B2 IrAl, under biaxial strain of -1.5% in the (001) plane
functional: PBEsol
ρ_calc: 13.75 g/cm^3
⟨dNN⟩: 2.582 Å
min. Ir–1NN distance: 2.582 Å
longest center-to-vertex distance in the Ir coordination polyhedron: 2.582 Å
out-of-plane strain ε⊥ for the (001) orientation: 2.161 %
measured: unstrained IrAl (Pm-3m): density 13.709 g/cm³ (X-ray)

CaNiC in P4/mmm
functional: r2SCAN
ρ_calc: 3.84 g/cm^3
E_hull (compound itself excluded from the hull): 223 meV per atom
cohesive energy of the solid: 4.80 eV per atom
Fermi-level density of states: 0.24 per eV per atom